compound & space group & theory & result \\
\hline
triclinic C₁₃H₁₀CdCl₂N₆ & P1̄, no. 2 & r²SCAN+rVV10 & cell volume 718.7 Å³; number of atoms in the cell 64 \\
trigonal Sn₄Cd₂STe₅ & P3m1, no. 156 & r2SCAN & cell volume 354.3 Å³; number of atoms in the cell 12 \\
monoclinic C₂H₇NS & Cc, no. 9 & r²SCAN+rVV10 & cell volume (44 atoms) 410.0 Å³ \\
trigonal Bi₂GeN₂O₂ & P3̄m1, no. 164 & LDA & cell volume (7 atoms) 116.1 Å³ \\
BaB2Se6 & Cmce & r²SCAN+rVV10 & cell volume (36 atoms) 892.8 Å³ \\
orthorhombic HfO₂ & Pca2₁, no. 29 & SevenNet-l3i5 (machine-learned potential) & cell volume 135.3 Å³; number of atoms in the cell 12 \\
monoclinic Sc₃Se₂S₂ & C2/m, no. 12 & PET-OMAD-S (machine-learned potential) & cell volume (14 atoms) 285.9 Å³ \\
monoclinic Rh₂Cu₅ & C2/c, no. 15 & r2SCAN & cell volume 343.0 Å³; number of atoms in the cell 28 \\
tetragonal V₂O₅ & P4/n, no. 85 & r2SCAN & cell volume (Z = 2) 177.0 Å³ \\
orthorhombic Co₂Ni₂AsP₃ & Pmm2, no. 25 & PBEsol & cell volume 98.64 Å³; number of formula units Z 1; volume per atom 12.33 Å³ \\
SrCaSn2Te4 & P2/m & HSE06 & cell volume 272.3 Å³; number of atoms in the cell 8 \\
tetragonal KBrF₄ & I4/mcm, no. 140 & r2SCAN & cell volume (24 atoms) 417.1 Å³ \\
rhombohedral Rh₄Ge₃Sb₆Se₃ & R3̄, no. 148 & r²SCAN+rVV10 & cell volume (hexagonal axes, Z = 6) 2162 Å³ \\
Cu4AuPO4 & P-1 & r²SCAN+rVV10 & cell volume 963.2 Å³; number of atoms in the cell 80 \\
monoclinic Pd₃Si & C2/m, no. 12 & BEEF-vdW & cell volume (Z = 4) 240.8 Å³ \\
trigonal InGa₄AlN₆ & P3m1, no. 156 & PBEsol & cell volume (Z = 1) 142.4 Å³ \\
Zr2CS MAX phase & P63/mmc & SevenNet-0 (machine-learned potential) & cell volume 125.1 Å³; number of formula units Z 2 \\
orthorhombic Mg₆Zn₅Ga & Cmmm, no. 65 & r2SCAN & cell volume (Z = 2) 421.9 Å³; volume per atom 17.58 Å³ \\
tetragonal Hf₂CrCN₂ & I4mm, no. 107 & PET-OMat-S (machine-learned potential) & cell volume (Z = 2) 135.2 Å³ \\
rhombohedral Bi₂Se₃ & - & PBE+D3(BJ) & cell volume (hexagonal axes, Z = 3) 421.4 Å³ \\
BaAg2SnS3Te & P1 & SevenNet-l3i5+D3(BJ) (machine-learned potential) & cell volume 208.4 Å³; number of formula units Z 1; volume per atom 26.04 Å³ \\
trigonal GeMg₂Se₃ & P3̄m1, no. 164 & RPBE & cell volume 137.6 Å³; number of formula units Z 1 \\
cubic ZrPd₃ & Pm3̄m, no. 221 & LDA & cell volume 60.87 Å³; number of formula units Z 1; volume per atom 15.22 Å³ \\
monoclinic Rb₂AuCuSe₂ & C2/m, no. 12 & WC & cell volume (12 atoms) 406.5 Å³ \\